{"compound": "orthorhombic cesium difluorophosphate", "space_group": "Pnma, No. 62", "method": "HSE06", "calculated energy band gap [eV]": 7.2}
{"compound": "rhombohedral Fe3Te4", "space_group": "R-3, No. 148", "method": "HSE06", "calculated energy band gap [eV]": 0.0}